First-principles data

Task: estimate the HSE06 result for the H interstitial in palmierite-type Ba₃O₈V₂.
Answer: ε(1+/0) − Ev 3.70 eV and Ec − ε(1+/0) 1.68 eV

Task: estimate the HSE06 result for N on O's site in Bi2(SeO3)3 (P21/c) (site 4e at 0.49 0.03 0.3).
Answer: ε(1+/0) − Ev 0.61 eV, Ec − ε(1+/0) 4.16 eV, ε(0/1-) − Ev 1.49 eV and Ec − ε(0/1-) 3.29 eV

Q: What does DD-RSH-CAM give for the H interstitial in Cd₄SeTe₃ (Pmm2)?
A: The ε(1+/1-) − Ev is 1.46 eV and the Ec − ε(1+/1-) is 0.32 eV.

Q: What does HSE06 give for a F substitutional on O in NbO₃Rb (P4mm) (direct coordinates 0.5 0 0.6, Wyckoff symbol 2c)?
A: The ε(1+/0) − Ev is 3.05 eV and the Ec − ε(1+/0) is 0.01 eV.

Task: estimate the r²SCAN with HSE06 band edges result for the Si vacancy in CaSiSr (Pnma) (remark: further charges may be stable).
Answer: ε(2+/1+) − Ev 0.68 eV and Ec − ε(2+/1+) 0.17 eV

Q: What does r2SCAN give for an Al substitutional on Hf paired with a Sr substitutional on Hf in monoclinic HfO₂ (P2₁/c) (remark: the host may rearrange around Al_Hf–Sr_Hf(-1))?
A: The ε(1-/3-) − Ev is 1.18 eV.

Task: estimate the HSE06 result for antisite Se on the B sublattice in BCuSSe (Cc).
Answer: ε(1+/0) − Ev 0.37 eV, Ec − ε(1+/0) 2.00 eV, ε(0/1-) − Ev 0.83 eV, Ec − ε(0/1-) 1.54 eV, ε(1-/2-) − Ev 1.96 eV and Ec − ε(1-/2-) 0.41 eV

Task: estimate the r²SCAN with HSE06 band edges result for Al on Si's site in AgCuHgSiSe4 (I-4).
Answer: ε(0/1-) − Ev 0.04 eV and Ec − ε(0/1-) 0.81 eV